Calculated properties

| Compound | Space group | Method | Remark | Result |
|---|---|---|---|---|
| Ir3Al | Pm-3m | MACE-MPA-0 (machine-learned potential) | - | unit-cell volume 57.78 Å³; number of atoms in the cell 4 |
| Hg4SSeTe2 | Amm2 | DFT (PBEsol) | - | unit-cell volume (16 atoms) 491.0 Å³ |
| HfTaNbN3 | I4mm, tetragonal | DFT (PBEsol) | - | unit-cell volume 129.9 Å³; number of formula units Z 2 |
| HfCrPt4 | Pmmm, orthorhombic | r2SCAN meta-GGA | not the ground state; doubtful | unit-cell volume (Z = 1) 95.07 Å³ |
| HgGePAs | I2_12_12_1, orthorhombic | DFT (PBEsol) | - | unit-cell volume (16 atoms) 376.9 Å³ |
| AlB2N3 | Amm2, orthorhombic | PET-OMAD-S+D3(BJ) (machine-learned potential) | - | unit-cell volume 257.5 Å³; number of atoms in the cell 24 |
| zinc-blende SiGe | F-43m | GFN1-xTB (tight binding) | - | unit-cell volume 185.2 Å³; number of atoms in the cell 8; volume per atom 23.15 Å³ |
| ordered AlAs0.4Sb0.6 | R3m, rhombohedral | PET-OMat-S (machine-learned potential) | - | unit-cell volume (hexagonal axes) 824.5 Å³; number of atoms in the cell 30 |
| YV2Ge2 | I4/mmm, tetragonal | HSE06 hybrid DFT | - | unit-cell volume (Z = 2) 170.9 Å³; volume per atom 17.09 Å³ |
| CaMgP2TeSe5 | P1 | r2SCAN+D3(BJ) | - | unit-cell volume 264.1 Å³; number of formula units Z 1; volume per atom 26.41 Å³ |
| Nb2Sn3S6Se4 | P3m1, trigonal | rev-vdW-DF2 | - | unit-cell volume (Z = 1) 338.1 Å³ |
| vacancy-ordered double perovskite Cs2RuBr6 | - | DFT (PBEsol) | - | unit-cell volume 1167 Å³; number of atoms in the cell 36 |
| Zr3Si | Pm-3n, cubic | SevenNet-l3i5 (machine-learned potential) | - | unit-cell volume 158.6 Å³; number of atoms in the cell 8; volume per atom 19.82 Å³ |
| In2SnS | I-42d, tetragonal | DFT (PBEsol) | - | unit-cell volume (16 atoms) 488.3 Å³ |
| CaPd3Si2 | Imma, orthorhombic | r2SCAN meta-GGA | - | unit-cell volume 401.5 Å³; number of atoms in the cell 24; volume per atom 16.73 Å³ |
| InGa4AlP6 | Pmm2, orthorhombic | HSE06 hybrid DFT | - | unit-cell volume 254.5 Å³; number of atoms in the cell 12 |
| GaAl2P2As | P3m1 | DFT (PBEsol) | - | unit-cell volume (6 atoms) 126.9 Å³; volume per atom 21.15 Å³ |
| Sc2Pd2AgAu | Amm2 | PET-MAD-S 1.6 (machine-learned potential) | - | unit-cell volume (12 atoms) 211.0 Å³ |
| Sr2RuGaO6 | Fm-3m, cubic | SCAN+rVV10 | not the ground state | unit-cell volume 472.9 Å³; number of atoms in the cell 40 |
| Ge2HfN4 | R3m, rhombohedral | DFT (PBE) | - | unit-cell volume (hexagonal axes, 42 atoms) 486.5 Å³ |
| Ga (gallium) | Cmcm, orthorhombic | SOGGA | - | unit-cell volume (4 atoms) 70.20 Å³ |
| NaCl-type gadolinium phosphide | - | r2SCAN meta-GGA | - | unit-cell volume (Z = 4) 189.0 Å³ |
| Sr2ScO3Cl | P4/nmm, tetragonal | r2SCAN meta-GGA | - | unit-cell volume (Z = 2) 235.1 Å³ |
| Ge4Te | Cmcm, orthorhombic | r2SCAN+rVV10 | - | unit-cell volume 513.0 Å³; number of atoms in the cell 20 |